Simulation summary

We ran r2SCAN on Ti6NbZn5 (space group Cmmm) and found that its modulus of rigidity is 30.7 GPa, its tensile modulus is 84.9 GPa, its Poisson ratio (ν) is 0.38, its crystal density is 6.23 g/cm³, its bulk modulus is 121 GPa and its universal anisotropy is 51. When OsBeGe (space group I4mm) is calculated with r2SCAN, the modulus of rigidity is 174 GPa and the tensile modulus is 416 GPa. When defect chalcopyrite ZnGa2Se4 (space group I-4) is calculated with r²SCAN+rVV10, the modulus of rigidity is 29 GPa and the tensile modulus is 72 GPa. We ran r2SCAN on Y5Ir2Pb (space group I4/mcm) and found that its modulus of rigidity is 22.4 GPa, its tensile modulus is 60.2 GPa, its Poisson ratio (ν) is 0.34, its crystal density is 8.31 g/cm³, its bulk modulus is 63.4 GPa and its universal anisotropy is 0.31. We ran r²SCAN+U on orthorhombic Cs2LiMnO4 (space group #36) and found that its modulus of rigidity is 12.6 GPa, its tensile modulus is 33.6 GPa, its Poisson ratio (ν) is 0.33, its crystal density is 4.39 g/cm³, its bulk modulus is 32.5 GPa and its universal anisotropy is 1.7. We ran r2SCAN on tetragonal Au2BiSr5 (space group #140) and found that its modulus of rigidity is 14.4 GPa, its tensile modulus is 37.3 GPa, its Poisson ratio (ν) is 0.30, its crystal density is 6.16 g/cm³, its bulk modulus is 30.0 GPa and its universal anisotropy is 0.36. When orthorhombic InSbTi6 (space group #38) is calculated with r2SCAN, the modulus of rigidity is 49.0 GPa, the tensile modulus is 129 GPa, the Poisson ratio (ν) is 0.31, the crystal density is 6.05 g/cm³, the bulk modulus is 114 GPa and the universal anisotropy is 0.38. We ran r2SCAN on Heusler Co2FeSi and found that its modulus of rigidity is 124 GPa and its tensile modulus is 315 GPa. When hexagonal Pd6ScSi4 (space group #187) is calculated with r2SCAN, the modulus of rigidity is 55.4 GPa, the tensile modulus is 150 GPa, the Poisson ratio (ν) is 0.36, the crystal density is 8.04 g/cm³, the bulk modulus is 176 GPa and the universal anisotropy is 0.50. When orthorhombic CrK3O4 (space group #42) is calculated with r²SCAN+U, the modulus of rigidity is 18.5 GPa, the tensile modulus is 47.2 GPa, the Poisson ratio (ν) is 0.28, the crystal density is 2.81 g/cm³, the bulk modulus is 34.1 GPa and the universal anisotropy is 0.88. When orthorhombic CaO4V2 (space group #20) is calculated with r²SCAN+U, the modulus of rigidity is 105 GPa, the tensile modulus is 265 GPa, the Poisson ratio (ν) is 0.26, the crystal density is 4.62 g/cm³, the bulk modulus is 183 GPa and the universal anisotropy is 0.19. When monoclinic In21La4Pd10 (space group #12) is calculated with r2SCAN, the modulus of rigidity is 39.5 GPa, the tensile modulus is 103 GPa, the Poisson ratio (ν) is 0.30, the crystal density is 8.79 g/cm³, the bulk modulus is 87.0 GPa and the universal anisotropy is 0.27.